DFT results

Within r2SCAN+rVV10 with HSE06 band edges, a nitrogen substitutional on selenium in Bi3InSn2Se8 (space group No. 12) (4i, frac. coords. 0.34 0 0.32, growth conditions minimizing the defect's E_form) is found to have a formation energy with Fermi level at valence band top (charge +1) of 3.42 eV, a formation energy with Fermi level at valence band top (charge 0) of 2.89 eV and a formation energy with Fermi level at valence band top (charge -1) of 2.90 eV.
Interstitial H in fergusonite LaNbO4 (space group C2/c) (in the growth that favours it most) was studied in r2SCAN with HSE06 band edges, where its formation energy with Fermi level at valence band top (charge +1) equals -2.21 eV, its formation energy with Fermi level at valence band top (charge 0) equals 2.07 eV and its formation energy with Fermi level at valence band top (charge -1) equals 5.65 eV.
Within r2SCAN with HSE06 band edges, a carbon substitutional on oxygen in theta-Al2O3 (4i, frac. coords. 0.5 0 0.76, growth conditions minimizing the defect's E_form) (remark: further charges may be stable) is found to have a formation energy with Fermi level at valence band top (charge +4) of -2.51 eV, a formation energy with Fermi level at valence band top (charge +3) of -1.57 eV, a formation energy with Fermi level at valence band top (charge +1) of 1.70 eV, a formation energy with Fermi level at valence band top (charge 0) of 3.96 eV and a formation energy with Fermi level at valence band top (charge -1) of 7.81 eV.
Within r2SCAN with HSE06 band edges, Nd vacancy in Ba2NdSbO6 (space group R-3) (in the growth that favours it most) is found to have a formation energy with Fermi level at valence band top (charge +1) of 2.80 eV, a formation energy with Fermi level at valence band top (charge 0) of 4.18 eV and a formation energy with Fermi level at valence band top (charge -3) of 8.31 eV.
Within r2SCAN+rVV10 with HSE06 band edges, a gadolinium substitutional on cadmium in CsYCdSe3 (space group No. 63) (growth conditions giving the lowest defect formation energy) is found to have a formation energy with Fermi level at valence band top (charge +1) of -0.08 eV and a formation energy with Fermi level at valence band top (charge -1) of 5.39 eV.
Within r2SCAN with HSE06 band edges, O vacancy in Y2SiO5 (space group P21/c) (site 4e at 0.29 0.07 0.34, in the growth that favours it most) is found to have a formation energy with Fermi level at valence band top (charge +2) of -5.90 eV, a formation energy with Fermi level at valence band top (charge +1) of -1.81 eV, a formation energy with Fermi level at valence band top (charge 0) of 1.37 eV, a formation energy with Fermi level at valence band top (charge -1) of 7.23 eV and a formation energy with Fermi level at valence band top (charge -2) of 13.35 eV.
N on S's site in Mg2HgS3 (space group Fdd2) (site 16b at 0 0.25 0.37, in the growth that favours it most) was studied in r2SCAN with HSE06 band edges (remark: further charges may be stable), where its formation energy with Fermi level at valence band top (charge +3) equals 2.50 eV, its formation energy with Fermi level at valence band top (charge +2) equals 2.74 eV, its formation energy with Fermi level at valence band top (charge +1) equals 3.42 eV and its formation energy with Fermi level at valence band top (charge -1) equals 5.00 eV.
Within r2SCAN with HSE06 band edges, a manganese substitutional on hafnium in perovskite CaHfS3 (growth conditions giving the lowest defect formation energy) (remark: further charges may be stable) is found to have a formation energy with Fermi level at valence band top (charge -1) of 1.78 eV and a formation energy with Fermi level at valence band top (charge -2) of 2.81 eV.
A zinc substitutional on indium in LiMg2InSe4 (space group No. 31) (growth conditions giving the lowest defect formation energy) was studied in r2SCAN+rVV10 with HSE06 band edges (remark: further charges may be stable), where its formation energy with Fermi level at valence band top (charge +1) equals 1.26 eV, its formation energy with Fermi level at valence band top (charge 0) equals 1.11 eV and its formation energy with Fermi level at valence band top (charge -1) equals 2.02 eV.
Antisite bromine on the oxygen sublattice in PrOBr (space group No. 129) (growth conditions giving the lowest defect formation energy) was studied in r2SCAN+rVV10 with HSE06 band edges (remark: further charges may be stable), where its formation energy with Fermi level at valence band top (charge +1) equals -1.46 eV and its formation energy with Fermi level at valence band top (charge 0) equals 3.34 eV.
Interstitial O in smithsonite (ZnCO3) (space group R-3c) (in the growth that favours it most) was studied in r2SCAN with HSE06 band edges, where its formation energy with Fermi level at valence band top (charge +2) equals 3.88 eV, its formation energy with Fermi level at valence band top (charge +1) equals 3.44 eV, its formation energy with Fermi level at valence band top (charge 0) equals 4.13 eV, its formation energy with Fermi level at valence band top (charge -1) equals 6.77 eV and its formation energy with Fermi level at valence band top (charge -2) equals 9.61 eV.
Within r2SCAN with HSE06 band edges, antisite sulfur on the gallium sublattice in orthorhombic AgGaS2 (growth conditions giving the lowest defect formation energy) is found to have a formation energy with Fermi level at valence band top (charge +1) of 1.53 eV, a formation energy with Fermi level at valence band top (charge 0) of 2.20 eV, a formation energy with Fermi level at valence band top (charge -1) of 3.29 eV, a formation energy with Fermi level at valence band top (charge -2) of 5.49 eV and a formation energy with Fermi level at valence band top (charge -3) of 7.85 eV.
An oxygen substitutional on phosphorus in CaIn2P2 (space group No. 194) (growth conditions giving the lowest defect formation energy) was studied in r2SCAN with HSE06 band edges, where its formation energy with Fermi level at valence band top (charge +1) equals 2.12 eV, its formation energy with Fermi level at valence band top (charge -1) equals 2.54 eV, its formation energy with Fermi level at valence band top (charge -2) equals 3.31 eV and its formation energy with Fermi level at valence band top (charge -3) equals 4.17 eV.
An iodine substitutional on selenium in Si2Se (space group No. 63) (growth conditions giving the lowest defect formation energy) was studied in r2SCAN+rVV10 with HSE06 band edges, where its formation energy with Fermi level at valence band top (charge +1) equals 1.47 eV and its formation energy with Fermi level at valence band top (charge 0) equals 1.92 eV.
A zinc vacancy in ordered Cd0.25Zn0.75Se (space group No. 115) (Wyckoff 2f, x = 0.5, y = 0.5, z = 0.26, most favourable chemical potentials for this defect) was studied in r2SCAN+rVV10 with HSE06 band edges (remark: further charges may be stable), where its formation energy with Fermi level at valence band top (charge +2) equals 1.80 eV, its formation energy with Fermi level at valence band top (charge 0) equals 2.25 eV, its formation energy with Fermi level at valence band top (charge -1) equals 2.38 eV and its formation energy with Fermi level at valence band top (charge -2) equals 3.25 eV.
Sm on K's site in K3VO3S (space group P21/m) (site 2e at 0.72 0.25 0.22, in the growth that favours it most) was studied in r2SCAN with HSE06 band edges (remark: further charges may be stable), where its formation energy with Fermi level at valence band top (charge +2) equals -3.70 eV, its formation energy with Fermi level at valence band top (charge +1) equals -1.08 eV and its formation energy with Fermi level at valence band top (charge 0) equals 2.07 eV.
A zirconium substitutional on yttrium in YMgInS4 (space group No. 74) (growth conditions giving the lowest defect formation energy) was studied in r2SCAN with HSE06 band edges (remark: further charges may be stable), where its formation energy with Fermi level at valence band top (charge +1) equals -1.78 eV and its formation energy with Fermi level at valence band top (charge 0) equals -0.08 eV.
Antisite arsenic on the gallium sublattice in Ga5As3S3 (space group No. 25) (1a site at x = 0, y = 0, z = 0, growth conditions giving the lowest defect formation energy) was studied in r2SCAN with HSE06 band edges (remark: further charges may be stable), where its formation energy with Fermi level at valence band top (charge +2) equals 0.51 eV, its formation energy with Fermi level at valence band top (charge +1) equals 0.90 eV and its formation energy with Fermi level at valence band top (charge 0) equals 1.76 eV.
Within r2SCAN+rVV10 with HSE06 band edges, interstitial S in ZrS2 (space group R-3m) (in the growth that favours it most) (remark: further charges may be stable) is found to have a formation energy with Fermi level at valence band top (charge 0) of 1.27 eV, a formation energy with Fermi level at valence band top (charge -1) of 3.47 eV and a formation energy with Fermi level at valence band top (charge -2) of 4.45 eV.
Within r2SCAN with HSE06 band edges, Li vacancy in LiC2O2 (space group C2/m) (in the growth that favours it most) (remark: further charges may be stable) is found to have a formation energy with Fermi level at valence band top (charge -1) of 2.49 eV.
An interstitial hydrogen atom in TiSnO4 (space group No. 109) (growth conditions giving the lowest defect formation energy) was studied in r2SCAN with HSE06 band edges (remark: further charges may be stable), where its formation energy with Fermi level at valence band top (charge +1) equals -2.04 eV and its formation energy with Fermi level at valence band top (charge 0) equals 1.14 eV.
Antisite germanium on the silicon sublattice in ordered BeGe0.5Si0.5As2 (space group No. 82) (growth conditions giving the lowest defect formation energy) was studied in r2SCAN with HSE06 band edges, where its formation energy with Fermi level at valence band top (charge 0) equals 0.01 eV.
Within r2SCAN+rVV10 with HSE06 band edges, a sulfur vacancy in Rb2S2 (space group No. 189) (Wyckoff 2e, fractional coordinates (0, 0, 0.32), defect formation energy minimized over allowed chemical potentials) is found to have a formation energy with Fermi level at valence band top (charge 0) of 0.13 eV and a formation energy with Fermi level at valence band top (charge -1) of 3.22 eV.
A vanadium substitutional on arsenic in CsCdAsSe3 (space group No. 14) (growth conditions giving the lowest defect formation energy) was studied in r2SCAN+rVV10 with HSE06 band edges, where its formation energy with Fermi level at valence band top (charge +2) equals -0.14 eV, its formation energy with Fermi level at valence band top (charge +1) equals 0.34 eV, its formation energy with Fermi level at valence band top (charge -1) equals 3.44 eV, its formation energy with Fermi level at valence band top (charge -2) equals 5.53 eV, its formation energy with Fermi level at valence band top (charge -3) equals 7.93 eV and its formation energy with Fermi level at valence band top (charge -4) equals 10.85 eV.
Within r2SCAN+rVV10 with HSE06 band edges, antisite sulfur on the tungsten sublattice in 2H-WS2 (space group No. 194) (growth conditions giving the lowest defect formation energy) is found to have a formation energy with Fermi level at valence band top (charge +2) of 4.07 eV, a formation energy with Fermi level at valence band top (charge +1) of 3.69 eV, a formation energy with Fermi level at valence band top (charge 0) of 3.39 eV, a formation energy with Fermi level at valence band top (charge -1) of 4.26 eV and a formation energy with Fermi level at valence band top (charge -2) of 5.81 eV.
Within r2SCAN with HSE06 band edges, a zirconium substitutional on yttrium in YCuOSe (space group No. 129) (growth conditions giving the lowest defect formation energy) is found to have a formation energy with Fermi level at valence band top (charge +1) of -0.42 eV, a formation energy with Fermi level at valence band top (charge 0) of 1.37 eV and a formation energy with Fermi level at valence band top (charge -1) of 3.33 eV.
A silicon substitutional on phosphorus in AsP (space group No. 12) (growth conditions giving the lowest defect formation energy) was studied in r2SCAN+rVV10 with HSE06 band edges (remark: further charges may be stable), where its formation energy with Fermi level at valence band top (charge +1) equals 0.72 eV, its formation energy with Fermi level at valence band top (charge 0) equals 0.80 eV and its formation energy with Fermi level at valence band top (charge -1) equals 1.15 eV.
An oxygen vacancy in TbBi2O4Br (space group No. 123) (growth conditions giving the lowest defect formation energy) was studied in r2SCAN with HSE06 band edges (remark: further charges may be stable), where its formation energy with Fermi level at valence band top (charge +2) equals -2.84 eV.
Within r2SCAN+rVV10 with HSE06 band edges, a sodium substitutional on barium in Ba3P2Se8 (space group No. 14) (Wyckoff 4e, fractional coordinates (0.42, 0.52, 0.33), defect formation energy minimized over allowed chemical potentials) is found to have a formation energy with Fermi level at valence band top (charge +1) of 0.80 eV, a formation energy with Fermi level at valence band top (charge 0) of 0.92 eV and a formation energy with Fermi level at valence band top (charge -1) of 1.28 eV.
Within r2SCAN with HSE06 band edges, Pr on In's site in InGa7O12 (space group P-1) (in the growth that favours it most) is found to have a formation energy with Fermi level at valence band top (charge 0) of 1.50 eV.
A tin vacancy in chalcopyrite MgSnSb2 (growth conditions giving the lowest defect formation energy) was studied in r2SCAN+rVV10 with HSE06 band edges (remark: further charges may be stable), where its formation energy with Fermi level at valence band top (charge +2) equals 1.61 eV, its formation energy with Fermi level at valence band top (charge 0) equals 1.55 eV, its formation energy with Fermi level at valence band top (charge -1) equals 2.56 eV, its formation energy with Fermi level at valence band top (charge -2) equals 3.42 eV, its formation energy with Fermi level at valence band top (charge -3) equals 4.71 eV and its formation energy with Fermi level at valence band top (charge -4) equals 6.00 eV.
Within r2SCAN with HSE06 band edges, a cobalt vacancy in calcium-ferrite-type CaCo2O4 (4c site (0.06, 0.25, 0.39), most favorable growth conditions for this defect) is found to have a formation energy with Fermi level at valence band top (charge -3) of 9.60 eV.